Computed values

1. Cs₄GeO₄ (P1̄): r²SCAN principal EFG component Vzz at the Ge site -1.43 ×10²¹ V/m², Ge-site field-gradient asymmetry parameter 0.35, magnitude of the Ge quadrupole coupling constant 6.79 MHz, highest-frequency Ge NQR line 1.12 MHz
2. Sc₅CN₄ (I4/m), (001) surface, 4.5 Å film: TM work function φ 3.87 eV
3. (H₃O)K₂UO₂(C₂O₄)₂(HSeO₃)·H₂O (P1̄): r2SCAN+U Se 4p orbital occupancy per atom 2.1, Se 4p-band center vs. VBM (occupied states) -4.57 eV
4. BaNb₄O₆(001) with a Mo₅Si₃(100) overlayer: r2SCAN+rVV10 work of separation (WoS) 2.26 J m⁻², shortest interfacial contact distance 2.01 Å, work function difference (film minus the substrate) 1.05 eV
5. NiRh3Ir12 (P4/mmm): r²SCAN Ni-projected spin moment magnitude from a calculation with spin-orbit coupling 0.79 μ_B, net μ_spin (SOC) 1.86 μB per formula unit
6. MoSCl₃ (C2/c): HSE06 theoretical smallest direct band-gap energy Eg,dir 2.85 eV
7. Sc₈CTe₃S₃ (R3̄m): r²SCAN 450 nm reflectance 31 %, 550 nm reflectance 32 %, 633 nm reflectance 38 %, 650 nm reflectance 40 %
8. Zn(0001) on TaN-ended Ta2N(−12−11) (ε-Fe2N structure): r2SCAN+rVV10 interfacial cleavage energy 2.56 J m⁻², wetting angle θ 0 deg, interface distance d_int 2.16 Å
9. TiGe₂(111) with a Mo₃B₂(100) overlayer: r2SCAN+rVV10 work of separation (WoS) 3.64 J m⁻², shortest interfacial contact distance 2.21 Å, work function difference (film minus the substrate) -0.601 eV
10. Tl₂TcI₂Br₄ (C2/m): r2SCAN+rVV10 shifted to the HSE06 gap theoretical absorption onset energy minus bandgap 0.21 eV, energy at which direct absorption first reaches 10 per micrometre 2.35 eV, coefficient of direct absorption for 589 nm light 0.00 per μm, ideal solar cell efficiency η (thickness L = 0.5 μm, direct absorption) 16.8 %
11. RbMnNpBr₆ (P3̄1c): r2SCAN+U principal EFG component Vzz at the Rb site -1.26 ×10²¹ V/m², Rb-site field-gradient asymmetry parameter 0.00, magnitude of the Rb quadrupole coupling constant 4.08 MHz, highest-frequency Rb NQR line 2.04 MHz, principal EFG component Vzz at the Mn site -0.28 ×10²¹ V/m², Mn-site field-gradient asymmetry parameter 0.00
12. two-layer pseudowollastonite (monocalcium silicate), silicon-site boron (site 1 of 2), 1 in 6: DD-r2SCANH theoretical highest occupied to lowest unoccupied eigenvalue gap 4.910 eV, total magnetic moment per cell 1 μ_B, maximum site-projected spin moment 0.448 μ_B
13. NbWAl (Imma): r2SCAN+rVV10 N(E) within ~0.2 eV of EF 0.613 states/eV per atom
14. Cs2KMg2F7 (I4/mmm): r²SCAN average Cs Bader charge 0.90 e, average K Bader charge 0.89 e, average Mg Bader charge 1.79 e, average F Bader charge -0.90 e
15. ZrAgAuZn (F4̄3m): r²SCAN Ag–Au nearest-neighbor distance 2.83 Å, Zr–Au nearest-neighbor distance 2.83 Å, Zr–Zn nearest-neighbor distance 2.83 Å
16. Ag₃SnCl₈ (C222): r2SCAN+rVV10 vibrational contribution to the free energy at 50 K 25 meV/atom, vibrational contribution to the free energy at 100 K 19 meV/atom, vibrational contribution to the free energy at 200 K -6 meV/atom, vibrational contribution to the free energy at 298 K -43 meV/atom, vibrational contribution to the free energy at 600 K -197 meV/atom, vibrational contribution to the free energy at 1000 K -462 meV/atom